First-principles data

Q: What does DFT (r2SCAN) give for MnIrSi in P-62m?
A: The energy above the convex hull is 36 meV/atom, the atomisation energy per atom is 5.69 eV per atom, the Fermi-level density of states is 0.25 per eV per atom, the band-structure Sommerfeld coefficient γ_band is 1.80 mJ/(mol K²), the density ρ is 10.85 g/cm3 and the E_form (SOC) is -0.665 eV per atom.

Task: estimate the DFT (r2SCAN) result for KAg2(CO3)2 in P-1.
Answer: energy above the convex hull 56 meV/atom, atomisation energy per atom 4.67 eV per atom, Fermi-level density of states 0.21 per eV per atom, band-structure Sommerfeld coefficient γ_band 5.4 mJ/(mol K²) and density ρ 3.83 g/cm3

Q: What does DFT (r2SCAN) give for Ca5Ag3 in P63/mcm?
A: The energy above the convex hull is 34 meV/atom, the atomisation energy per atom is 2.60 eV per atom, the Fermi-level density of states is 0.61 per eV per atom, the band-structure Sommerfeld coefficient γ_band is 11.52 mJ/(mol K²) and the density ρ is 3.66 g/cm3.

Q: What does DFT (r2SCAN) give for CaSbS3 in Pnma?
A: The energy above the convex hull is 104 meV/atom, the atomisation energy per atom is 3.74 eV per atom, the Fermi-level density of states is 0.21 per eV per atom, the band-structure Sommerfeld coefficient γ_band is 2.50 mJ/(mol K²), the density ρ is 3.90 g/cm3 and the E_form (SOC) is -1.033 eV per atom.

Q: What does DFT (r2SCAN) give for NiPtP in P21/m?
A: The energy above the convex hull is 79 meV/atom, the atomisation energy per atom is 5.01 eV per atom, the Fermi-level density of states is 0.42 per eV per atom, the band-structure Sommerfeld coefficient γ_band is 2.94 mJ/(mol K²), the density ρ is 11.64 g/cm3 and the E_form (SOC) is -0.420 eV per atom.

Task: estimate the DFT (r2SCAN) result for ordered Ta0.25Nb0.75V2 in P3m1.
Answer: energy above the convex hull 0.0 meV/atom, atomisation energy per atom 5.47 eV per atom, Fermi-level density of states 0.85 per eV per atom, band-structure Sommerfeld coefficient γ_band 6.00 mJ/(mol K²), density ρ 7.98 g/cm3 and E_form (SOC) -0.082 eV per atom

Task: estimate the DFT (r2SCAN) result for Cr23C6-type Ni20Al3B6.
Answer: energy above the convex hull 0.0 meV/atom, atomisation energy per atom 5.26 eV per atom, Fermi-level density of states 0.44 per eV per atom, band-structure Sommerfeld coefficient γ_band 30.2 mJ/(mol K²) and density ρ 7.84 g/cm3

Q: What does DFT (r2SCAN) give for Au5Si in Cm?
A: The energy above the convex hull is 89 meV/atom, the atomisation energy per atom is 3.56 eV per atom, the Fermi-level density of states is 0.25 per eV per atom, the band-structure Sommerfeld coefficient γ_band is 3.48 mJ/(mol K²), the density ρ is 15.94 g/cm3 and the E_form (SOC) is 0.070 eV per atom.

Q: What does r2SCAN+rVV10 give for MnTi4Te8 in R-3m?
A: The energy above the convex hull is 44 meV/atom, the atomisation energy per atom is 4.09 eV per atom, the Fermi-level density of states is 0.52 per eV per atom, the band-structure Sommerfeld coefficient γ_band is 15.9 mJ/(mol K²), the density ρ is 5.99 g/cm3 and the E_form (SOC) is -0.761 eV per atom.

Task: estimate the DFT (r2SCAN) result for Y8P4S3 in C2/m.
Answer: energy above the convex hull 18 meV/atom, atomisation energy per atom 5.65 eV per atom, Fermi-level density of states 0.43 per eV per atom, band-structure Sommerfeld coefficient γ_band 15.2 mJ/(mol K²) and density ρ 4.43 g/cm3

Task: estimate the DFT (r2SCAN) result for TiRhPtZn in I-4m2.
Answer: energy above the convex hull 0.0 meV/atom, atomisation energy per atom 5.20 eV per atom, Fermi-level density of states 0.32 per eV per atom, band-structure Sommerfeld coefficient γ_band 3.00 mJ/(mol K²), density ρ 11.96 g/cm3 and E_form (SOC) -0.873 eV per atom

Q: What does DFT (r2SCAN) give for La3FeSn3 in C2/m?
A: The energy above the convex hull is 105 meV/atom, the atomisation energy per atom is 4.43 eV per atom, the Fermi-level density of states is 0.47 per eV per atom, the band-structure Sommerfeld coefficient γ_band is 7.70 mJ/(mol K²), the density ρ is 6.75 g/cm3 and the E_form (SOC) is -0.687 eV per atom.